amorphous Zr₃₃.₃₃O₆₆.₆₇ (at.%), Tiᵢ center, site-averaged
functional: DFT-HSE06
remark: this method failed its lab check; a learned potential made the glass
transition level ε(0/+) measured from the VBM: 4.52 eV
transition level ε(0/+) measured down from the CBM: 0.69 eV

Ga₄AsP₃ [P4̄3m], V_As center
functional: r²SCAN with HSE06 band edges
remark: further charges may be stable
transition level ε(+/3+) measured from the VBM: 0.07 eV
transition level ε(+/3+) measured down from the CBM: 1.87 eV
transition level ε(-/+) measured from the VBM: 0.86 eV
transition level ε(-/+) measured down from the CBM: 1.08 eV
transition level ε(3-/-) measured from the VBM: 1.86 eV
transition level ε(3-/-) measured down from the CBM: 0.08 eV

BiIn₂Se₄ [P4/nnc], P_Se center
functional: r²SCAN+rVV10 with HSE06 band edges
remark: further charges may be stable
transition level ε(-/+) measured from the VBM: 0.57 eV
transition level ε(-/+) measured down from the CBM: 1.72 eV

Er2MgSe4 [Fd-3m], Br on Se's site
functional: r²SCAN+rVV10 with HSE06 band edges
remark: 4f levels left out
transition level ε(0/+) measured from the VBM: 2.15 eV
transition level ε(0/+) measured down from the CBM: 0.03 eV

Hf₃GeO₈ [I4̄2m], Nb_Hf center, 4d position, fractional coordinates 0, 0.5, 0.25
functional: r²SCAN with HSE06 band edges
remark: further charges may be stable
transition level ε(0/+) measured from the VBM: 3.90 eV
transition level ε(0/+) measured down from the CBM: 2.48 eV
transition level ε(-/0) measured from the VBM: 4.45 eV

AlTaO4 [I41md], Al on Ta's site
functional: DFT-HSE06
remark: further charges may be stable
transition level ε(2-/-) measured from the VBM: 1.11 eV
transition level ε(2-/-) measured down from the CBM: 3.16 eV

wurtzite GaN [P6₃mc], Mn_Ga center
functional: DFT-HSE06
transition level ε(+/2+) measured from the VBM: 0.44 eV
transition level ε(+/2+) measured down from the CBM: 2.76 eV
transition level ε(0/+) measured from the VBM: 0.86 eV
transition level ε(0/+) measured down from the CBM: 2.34 eV
transition level ε(-/0) measured from the VBM: 1.60 eV
transition level ε(-/0) measured down from the CBM: 1.60 eV
observed: GaN (P63mc): defect level above the valence band 1.8 eV (for Mn, acceptor ionization energy), defect level below the conduction band 1.9 eV (film, for Mn, acceptor, optical threshold, approximate, optical absorption)

rutile GeO₂, (Sb_Ge + V_Ge) complex
functional: PBE0
remark: the host may rearrange around Sb_Ge–v_Ge(0)
transition level ε(2-/0) measured from the VBM: 1.87 eV

c-BP, Liᵢ center
functional: r²SCAN with HSE06 band edges
transition level ε(0/+) measured from the VBM: 1.91 eV
transition level ε(0/+) measured down from the CBM: 0.05 eV

amorphous LaAlO3, interstitial Ag, mean over sites
functional: DFT-HSE06
remark: this method failed its lab check; a learned potential made the glass
transition level ε(+/2+) measured from the VBM: 0.85 eV
transition level ε(+/2+) measured down from the CBM: 4.41 eV
transition level ε(0/+) measured from the VBM: 4.10 eV
transition level ε(0/+) measured down from the CBM: 1.17 eV

MgZn₃Se₄ [I4̄2m], Znᵢ center
functional: DFT-HSE06
remark: further charges may be stable
transition level ε(+/2+) measured from the VBM: 2.26 eV
transition level ε(+/2+) measured down from the CBM: 0.42 eV
transition level ε(0/+) measured from the VBM: 2.35 eV
transition level ε(0/+) measured down from the CBM: 0.32 eV

wurtzite ZnO [P6₃mc], (Ag_Zn + Cl_O) complex
functional: DFT-r2SCAN
transition level ε(0/+) measured from the VBM: 0.12 eV